Calculated properties

Compound & Symmetry & System & Method & Relative change in volume ΔV/V$_{0}$ [%] \\
\hline
GeMg4O5 & I4/mmm & at 20 GPa & DFT (r2SCAN) & -9.964 \\
Ti$_{2}$Co$_{3}$NiAl$_{6}$ & I4mm, No. 107 & at 3 GPa & DFT (r2SCAN) & -1.808 \\
C$_{22}$H$_{16}$N$_{2}$ & P2$_{1}$/c, No. 14 & at 0.5 GPa & HSE06+D3 & -4.531 \\
r-BN & R3m & at 4 GPa & r²SCAN+rVV10 & -7.100 \\